We ran r²SCAN with HSE06 band edges on crystalline Nb<sub>3</sub>TiN<sub>4</sub> on an a-HfO<sub>2</sub> substrate, interfacial oxygen 2 nm⁻² (remark: a learned potential made the glass; doubtful) and found that its φ<sub>Bp</sub> is 3.469 eV. We ran DFT-HSE06 on the CuHg<sub>2</sub>BS<sub>4</sub>(102) surface [I-4] (top layer 2 S, then CuHg<sub>2</sub>BS, from the bulk band edges) and found that its valence band maximum below the vacuum level is 5.99 eV. When NiV<sub>2</sub>F<sub>12</sub> [P-1] is calculated with r²SCAN+U+rVV10, the hole eff. mass (in-plane) is 9.4 m_0, the DOS effective mass m*<sub>DOS</sub> (holes) is 9.1 m_0, the VB effective density of states at 300 K is 6.9e+20 cm⁻³, the VB1–VB2 splitting in the spin channel of the VBM is 0.01 eV and the depth of the opposite-spin valence-band top below the VBM is 0.30 eV. We ran PET-OMat-S (machine-learned potential) on Ti<sub>2</sub>NbCo<sub>6</sub>Ni<sub>3</sub> [R3m] (ε<sub>biax</sub> = -1% in the (11-20) plane) and found that its mean atomic volume is 11.7 Å³ per atom. When In<sub>6</sub>SbAs<sub>5</sub> [Cm] is calculated with DFT-r2SCAN, the softest optical mode frequency at q = 0 (negative if unstable) is 36.55 cm-1. We ran r²SCAN+rVV10 on Sm(HSeO<sub>3</sub>)(SeO<sub>3</sub>)·2H<sub>2</sub>O [P2<sub>1</sub>2<sub>1</sub>2<sub>1</sub>] and found that its samarium 5d occupation number per atom is 1.2, its centre of gravity of the occupied Sm 5d states with respect to the top of the valence band is -3.25 eV, its hydrogen 1s occupation number per atom is 0.4, its centre of gravity of the occupied H 1s states with respect to the top of the valence band is -6.60 eV, its selenium 4p occupation number per atom is 2.1 and its centre of gravity of the occupied Se 4p states with respect to the top of the valence band is -4.59 eV. We ran r²SCAN+rVV10 with HSE06 band edges on Fm-3m xenon(100)/Fm-3m scandium nitride (100) and found that its valence band discontinuity ΔE<sub>v</sub> (positive if higher in Xe) is -4.25 eV and its conduction band discontinuity ΔE<sub>c</sub> (positive if higher in Xe) is 1.80 eV. We ran DFT-HSE06 on K<sub>2</sub>CuF<sub>8</sub> [C2/m] and found that its calculated band gap is 2.31 eV. We ran DFT-r2SCAN on TiPd5Ag2 [I4/mmm] and found that its L* is 86, its CIELAB red-green coordinate a* is 0.00, its b* value is 3 and its CIE 1976 a,b chroma is 3. When BaGa<sub>2</sub>Br<sub>6</sub> [R3] is calculated with r²SCAN+rVV10, the ab-plane hole mass is 9.2 m_0 and the m<sub>h</sub>* (∥ c) is 1.1 m_0. We ran DFT-r2SCAN on HfRhPt<sub>2</sub> [P4/mmm] and found that its ρλ figure of merit along the worst transport axis is 11.7 ×10⁻¹⁶ Ω m². Measurements on MgF2 (P42/mnm) find a band gap of 12.2 eV. When rutile magnesium fluoride [P4<sub>2</sub>/mnm] is calculated with DFT-HSE06, the calculated E<sub>g</sub>^dir is 9.47 eV.